Al17O21N3 in P1, electron transport
functional: HSE06 + spin-orbit coupling
thermopower S with 1e+18 carriers/cm³ at room temperature: -370 μV/K
thermopower S with 1e+19 carriers/cm³ at room temperature: -183 μV/K
thermopower S with 1e+20 carriers/cm³ at room temperature: -54 μV/K

huntite-type yttrium gallium borate in R32
functional: r2SCAN
effective e33 along the optimum direction: 0.94 C/m²
longitudinal piezoelectric d constant maximised over direction: 7.5 pC/N
maximum shear piezoelectric coefficient d: 16.8 pC/N
hydrostatic charge coefficient dh (absolute value): 0.0 pC/N
maximum longitudinal g coefficient: 65.1 mV m/N
(k_t²)_max: 2.4 %

a-ZrO2–SrO–Al2O3 (71.7 mol% ZrO2, 19.6 mol% SrO, 8.7 mol% Al2O3)
functional: r2SCAN+rVV10
remark: a learned potential made the glass
ion-clamped dielectric constant: 4.06
zero-frequency dielectric constant: 18.6

BaPd2Al in Pmmn
functional: r2SCAN
real part of the dielectric function at 633 nm: -7.7
imaginary dielectric function ε2(633 nm): 11

Sr2Pd in Pnma, (101) surface, ending in Sr over Sr
functional: r2SCAN
workfunction: 2.5 eV

Ca2Pd4SnGe3 in P-4m2
functional: r2SCAN
bulk modulus K: 97 GPa

Ba2PdPt4Ge3 in P-4m2
functional: r2SCAN
reflectance dip wavelength: 560 nm
R at the reflectance dip: 46 %

BaAg2SbTe4 in I222
functional: r2SCAN+rVV10
DOS(EF) (with SOC): 0.51 per eV per atom

FeB-type thorium monosilicide
functional: r2SCAN
bulk resistivity times mean free path along the axis where the product is largest: 29.1 ×10⁻¹⁶ Ω m²

La3RhIr2Sn3 in P-62m
functional: r2SCAN
reflectivity (450 nm): 49 %
reflectivity (550 nm): 49 %
reflectivity (633 nm): 51 %
reflectivity (650 nm): 52 %

Cd4HgSTe4 in R3m
functional: PET-OMAD-S (machine-learned potential)
isotropic shear modulus μ (Hill approximation): 13.58 GPa
VRH Young's modulus: 36.82 GPa
stiffness matrix element C11: 64.16 GPa
stiffness matrix element C12: 32.37 GPa
stiffness matrix element C13: 29.66 GPa
stiffness matrix element C33: 72.21 GPa

K2Hf3O6(O2) in C2/m
functional: HSEsol
calculated Eg (direct): 3.86 eV
density: 5.74 g/cm3
energy relative to the most stable decomposition products: 50 meV per atom

CaLuS2 in R-3m
functional: HSE06
density of states within about 0.2 eV of the Fermi energy: 0.275 states/eV per atom
mean Fermi velocity ⟨vF⟩: 7.671 10⁵ m/s

Mg3Pt4Al in P4/mmm
functional: r2SCAN
absorption cross section per unit volume of a small sphere in water from 400 to 700 nm: 19 μm²/μm³
absorption cross section per unit volume of a small sphere in water from 700 to 1350 nm: 4.9 μm²/μm³

CsYPuBr6 in P-31c
functional: r2SCAN+rVV10
site-projected magnetic moment of Y: 0.06 Bohr magnetons
site-projected magnetic moment of Pu: 5.47 Bohr magnetons

Hf(HPO4)2·H2O in P21/c, Cl on O's site, site 4e at 0.27 0.72 0.77, in the growth that favours it most
functional: r2SCAN+rVV10 with HSE06 band edges
formation energy E_f of the defect with charge +1 for a Fermi level at the top of the valence band: -2.12 eV
formation energy E_f of the defect with charge -1 for a Fermi level at the top of the valence band: 6.53 eV

KHC4O4Cl2 in P1
functional: r2SCAN
distance to the convex hull: 246 meV per atom
crystal binding energy relative to isolated atoms: 4.88 eV per atom
density: 2.11 g/cm3

BaMg6Sn2 in P4/mmm, Ag atom occupying a Mg lattice site (14-fold site), 1 in 24
functional: MS1
density of states within about 0.4 eV of the Fermi energy: 0.338 states/eV per atom

Ga2STe2 in Imm2, (100) surface, 8.2 Å film
functional: HSE06
surface energy per unit area: 0.3 J/m²

Ti2Cu5Pd in I4/mmm
functional: PBEsol
remark: doubtful: the cell and its end members may not have kept one structure
energy relative to the composition-weighted average of TiPd3 and TiCu3 in their Pm-3m forms: 13.88 meV per atom

antiperovskite Fe3RhN, (100)-oriented surface, outermost layer FeRh, subsurface Fe2N and, on the other side, outermost layer Fe2N, subsurface FeRh
functional: r2SCAN
averaged surface energy E_surf: 1.85 J/m²
tensile surface stress averaged over both faces and all in-plane directions: 2.1 N/m

Hf6CNO in P312, -4.5% uniaxial strain along [1-100], other dimensions held
functional: r2SCAN+SOC
calculated band gap: 0.0 eV

Ru5Ni in P-6m2, at 10 GPa
functional: r2SCAN
frequency of the lowest Γ-point optical mode (negative values denote imaginary frequencies): 85.70 cm^-1

SrCaZnN2 in I4mm, electron transport
functional: r2SCAN + spin-orbit coupling
remark: The undoped crystal's own electrons and holes change the coefficient by 10 μV/K or more up to 10¹⁸ per cm³ at 900 K, and the second set's often at heavier doping and lower temperature too. Those values hang on the gap, and on giving electrons and holes the same relaxation time. r2SCAN usually makes a gap too narrow. HSE06 gives these bands a gap of 1.68 eV
peak relaxation-time-normalized power factor at room temperature: 24 ×10¹⁰ W/(m K² s)
peak relaxation-time-normalized power factor at 600 K: 61 ×10¹⁰ W/(m K² s)
peak relaxation-time-normalized power factor at 900 K: 90 ×10¹⁰ W/(m K² s)